Calculated properties

RPBE predicts that the (001) surface of PrRu2B (Pnma) (remark: on (001), next to B and Ru) has a dissociative adsorption barrier of gas-phase N2 (RPBE) of 0.88 eV.